With r2SCAN+rVV10, we obtain for Ca3N in P63/mcm a CIE 1976 lightness of 61, a CIE 1976 a* coordinate of 35, a CIELAB b* (+ yellow, − blue) of 24 and a metric chroma C*ab of 42.
Calculations on Gd3Ni2 in C2/m, No. 12 with r2SCAN yield a second-order elastic constant C11 of 92.1 GPa, a second-order elastic constant C12 of 46.8 GPa, a second-order elastic constant C13 of 36.4 GPa, a second-order elastic constant C22 of 86.9 GPa, a second-order elastic constant C23 of 41.3 GPa and a second-order elastic constant C33 of 88.8 GPa.
With PBEsol, we obtain for Zn2In2GaGe in P1, No. 1 ((001) in-plane biaxial strain of +1.6%) a DOS within ~0.2 eV of EF of 0.340 states/eV per atom, a ΔE vs. the undeformed cell of 3.277 meV/atom and a mean in-plane stress σ∥ (positive = tensile) of 1.596 GPa.
With r2SCAN+rVV10, we obtain for C13H13N3OS in P21, No. 4 a K/μ of 3.27, a speed of sound (longitudinal) of 4.03 km s⁻¹, a transverse acoustic velocity of 1.88 km s⁻¹, a mean sound velocity vm of 2.11 km s⁻¹, a Debye temperature of 300 K and a minimum lattice thermal conductivity of 0.98 W/mK.
Calculations on TiNi2Si in P63/mmc, No. 194 with HSE06 yield a DOS within ~0.2 eV of EF of 0.495 states/eV per atom.
Calculations on TaVCS2 in Pnma, No. 62 with r2SCAN yield an RMS Fermi velocity vF,rms of 2.98 10⁵ m/s, a plasma frequency for light polarized along a of 1.76 eV, a plasma energy along the b direction of 2.68 eV and a plasma frequency ωp along c of 0.43 eV.
With r2SCAN+SOC, we obtain for BaCuScSe3 in P21/m, No. 11 a r2SCAN-calculated gap including spin-orbit effects of 0.57 eV.
With r2SCAN, we obtain for YCu2Al5 in Immm, No. 71 a 4d orbital population per Y atom (occupied states) of 2.1, a mean energy of the filled yttrium 4d states measured from the Fermi level of -2.56 eV, a 3d orbital population per Cu atom (occupied states) of 9.7, a mean energy of the filled copper 3d states measured from the Fermi level of -4.45 eV, a 3p orbital population per Al atom (occupied states) of 2.3 and a mean energy of the filled aluminum 3p states measured from the Fermi level of -4.03 eV.